compound, symmetry, functional, total magnetic moment per atom [μB per atom]
Sc2Mn3Rh, "P6_3/mmc, no. 194", r2SCAN, 0.4
ZnV2O4, "P1, no. 1", r2SCAN+U, 0.2
VCr2C, "Cmcm, no. 63", r2SCAN, 0.0
Sr2Co3, "P-3m1, no. 164", r2SCAN+rVV10, 0.0
Tc2Os3C, P-6m2, r2SCAN, 0.0
Fe2Cu4Al5In3, "C2, no. 5", v2-sregTM, 0.2
CuW2O6, "Immm, no. 71", r2SCAN+rVV10, 0.0
Ni3TeO6, "Ia-3, no. 206", r2SCAN+U, 0.0
La9ScSn2, "P4/mmm, no. 123", r2SCAN, 0.0
Pb2ErNbO6, Fm-3m, r2SCAN+SOC, 0.3
CeHO, P4/nmm, r2SCAN, 0.3
Sc6Mn2Ga, Immm, r2SCAN, 0.5